hcp Sc by vdW-DF-cx -> unit cell volume (2 atoms) 47.42 Å³
Zn₃Ga₂GeO₈ (Cm) by SevenNet-0 (machine-learned potential) -> unit cell volume 312.3 Å³, number of formula units Z 2
Li12AuPa3Se16 (C2) by r2SCAN -> volume of the conventional unit cell 1389 Å³, number of atoms in the cell 64, volume per atom 21.71 Å³
rock-salt HgO (Fm-3m) by rev-vdW-DF2 (remark: doubtful: two programs disagree under rev-vdW-DF2) -> unit cell volume (8 atoms) 117.2 Å³
Nd₃Ni₁₃B₂ (P6/mmm) by PBE -> conventional cell volume (18 atoms) 240.7 Å³, volume per atom 13.37 Å³
Hf₂MoVO₈ (Cmm2) by PBEsol -> cell volume V 273.7 Å³, number of formula units Z 2
Cs₂IrCl₅F (I4mm) by r²SCAN+rVV10 -> cell volume (Z = 2) 503.3 Å³
Au₈InSn₂ (C2/m) by PBEsol -> unit cell volume 408.4 Å³, number of formula units Z 2